Formula & Symmetry & Case & Functional & Remark & E$_{form}$ [eV atom⁻¹] \\
\hline
W$_x$V$_{1-x}$S$_2$ (x = 0.95) & R3m & configurationally random alloy & r²SCAN+rVV10 & - & -0.92 \\
Ti$_2$Mn$_2$Ir$_2$GeSi & P$\bar{4}$m2 & - & r2SCAN & - & -0.62 \\
CuTa$_4$Te$_4$Se$_4$ & F$\bar{4}$3m & - & r2SCAN & - & -0.63 \\
Ti3Mo2Rh & P4/mmm & - & PET-OMat-S (machine-learned potential) & - & -0.34 \\
Co$_3$Ni$_5$ & Cmmm & - & r2SCAN & - & 0.00 \\
Ti$_3$Co$_5$ & P4/mmm & - & LDA & doubtful: it includes the strain energy of another functional's geometry & -0.23 \\
NiGe$_4$ & I4/mmm & - & r2SCAN & - & 0.14 \\
Hg$_2$Zn$_4$S$_3$Te$_3$ & P3m1 & - & r2SCAN & - & -0.50 \\
ScOsB2 & Pnma & - & r²SCAN+rVV10 & - & -0.74 \\
YFeRh$_4$Ga$_2$ & P4/mmm & - & r2SCAN & - & -0.69 \\
HfTe$_2$ & P6$_3$/mmc & - & HSE06+D3(BJ) & - & -0.84 \\
Al4AsP3 & P3m1 & - & LDA & - & -0.59 \\